Computed values

Ir4MgY (F-43m, No. 216) / r²SCAN / volume of the unit cell (Z = 4) 410.9 Å³